Calculations on monoclinic V4CrFeO12 (C2) (at 300 K) with r2SCAN+U yield a cubic forces at classical thermal displacements percent of harmonic of 15, a four phonon percent of heat carrying phonons scattering of 14 and a tunnelling percent of conductivity of 12.
Calculations on orthorhombic Fe2Mg3O7 (Cmc2_1) (at 600 K) with r2SCAN+U yield a cubic forces at classical thermal displacements percent of harmonic of 22, a four phonon percent of heat carrying phonons scattering of 24 and a tunnelling percent of conductivity of 48.